Nb2C (P-3m1, #164) by SevenNet-l3i5 (machine-learned potential) → mean atomic volume 14 Å3/atom
YRh4Si2 (Pnma, #62) by PBEsol → a-axis resistivity at 300 K 100 μΩ·cm, ρb(300 K) 36 μΩ·cm, electrical resistivity along the c axis at 300 K 91 μΩ·cm
MnZrF6·5H2O (C2, #5) by r2SCAN+U+rVV10 and HSE06 → static relative permittivity 7
eta-Ti4Ni2O by r2SCAN, harmonic → ω_max (r2SCAN) 480 cm^-1, DFT (r2SCAN) frequency of the lowest-lying period-doubling lattice mode (imaginary taken as negative) 86 cm^-1, high-to-low edge ratio of the lowest-lying vibrational band gap at the r2SCAN level (1 if no gap opens) 1.32, r2SCAN harmonic volumetric specific heat at 298 K 2.831 MJ/(m³·K)
Bi2Al4O9 (Pbam) by r2SCAN → mean Bader basin volume V_Bader of Bi 19.5 Å3, mean Bader basin volume V_Bader of Al 3.4 Å3, mean Bader basin volume V_Bader of O 14.1 Å3
skutterudite LaRu4As12, (211) surface plane, top layer As, then LaRu2 and, on the other side, top layer As, then As and As by r2SCAN → averaged surface energy E_surf 1.42 J/m², mean tensile surface stress averaged over in-plane directions 0.4 N/m
AgZnPO4 (P21, #4), vacant Zn site (VZn), Wyckoff position 2a (0.48, 0.69, 0.17) by r2SCAN with HSE06 band edges (remark: further charges may be stable) → number of unpaired electrons in the -1 charge state 1, number of unpaired electrons in the -2 charge state 0.00
SrScPt2Al (I-4m2) by r2SCAN → shortest Pt–Al bond length 2.64 Å, shortest Sc–Pt bond length 2.64 Å, shortest Sr–Pt bond length 3.32 Å
hexagonal GeSb4Te7 (P-3m1, #164) by r2SCAN+rVV10 → unit cell dimension a 4.269 Å, cell parameter along the c axis 24.07 Å, density ρ 6.349 g/cm3, average nearest-neighbour interatomic distance 3.006 Å, shortest center-to-vertex distance in the Sb coordination polyhedron 2.993 Å, maximum first-shell Sb–neighbour separation r_max 3.175 Å; vs experiment: a = 4.21, c = 23.65 Å (hexagonal), density 6.503 g/cm³ (trigonal, calculated from lattice parameters)
SiB6 (Pm-3m, #221) by optB86b-vdW → formation energy from the elements 0.4 eV atom⁻¹; vs experiment: SiB6 (phase not stated): formation enthalpy -117 kJ/mol, or -0.173 eV/atom
Ta2PdSe2S4 (C2/m), at 300 K by r2SCAN+rVV10 → phononic part of the thermal conductivity 16 W/m-K, lattice thermal conductivity κl in the absence of isotopic disorder 17 W/m-K, κ_lat (grain size 100 nm) 8.0 W/m-K, lattice thermal diffusivity 8.9 mm²/s, volumetric heat capacity at constant volume 1.84 MJ/(m³ K), heat-capacity-weighted anharmonic linewidth-to-frequency ratio in percent 0.92
PdSe6Br2 (P-1, #2) by PBEsol+DMFT → highest long-lived on-site d-electron moment in the paramagnetic (PM) phase 0.020 μB, highest instantaneous on-site magnetic moment of the d electrons 0.817 μB
CdZnGeSiAs4 (I-4, #82) by r2SCAN → net spin moment 0.0 μB/atom
YPd4In3 (P4/mmm, #123) by r2SCAN → ρ × λ (worst axis) 11.1 ×10⁻¹⁶ Ω m²
Si2H6Se (P43212, #96) by r2SCAN+rVV10 → density-of-states mass of conduction electrons 1.1 m0, effective density of states in the conduction band at 300 K 2.8e+19 cm⁻³, energy separation to the next conduction band 0.11 eV, valence-band hole effective mass 2.4 m0, mh* (DOS) 2.0 m0, effective density of states in the valence band at 300 K 6.9e+19 cm⁻³
SnGe7Te8 (R3m, #160) by r2SCAN+rVV10 → axial thermal expansivity (1/a)(da/dT) at 300 K 17.5 ×10⁻⁶ K⁻¹, b-axis CTE at 300 K 17.5 ×10⁻⁶ K⁻¹, linear thermal expansion coefficient along the c axis at 300 K 6.2 ×10⁻⁶ K⁻¹